First-principles data

- orthorhombic gallium dibromide (Pnna, orthorhombic): r2SCAN+rVV10 cell volume (24 atoms) 734.6 Å³
- NbP (F-43m): PET-OMAD-S (machine-learned potential) cell volume (8 atoms) 168.9 Å³